At the r²SCAN+rVV10 level, Re substituting for Hf (10-fold site) in Hf3Te2 (space group I4/mmm) (1 in 15) shows a lattice constant a of 3.665 Å, a lattice constant c of 18.14 Å, a mean distance from the doped site to its 10 nearest neighbours of 2.982 Å and a change in volume per atom of -1.582 %.
According to DFT-HSE06, Ti on V's site in ε-Ag2V4O11 (space group C2/m) (site 4i at 0.15 0 0.15) has a transition level above valence band (+1/-1) of 0.56 eV and a transition level below conduction band (+1/-1) of 1.33 eV.
According to r²SCAN + SOC, Sc4CoPt2Zn (space group R-3m) has an orbital moments (spins along [0.50 1 −0.14], Co) of 0.048 μB, an orbital moments (spins along [0.50 1 0.22], Co) of 0.053 μB and an orbital moments (spins along [0.50 1 0.22], Pt) of 0.002 μB.
At the DFT-r2SCAN level, Li₂PtH₆ (lithium hexahydridoplatinate(IV)) (space group Fm3̄m, cubic) shows a bulk modulus of 33 GPa.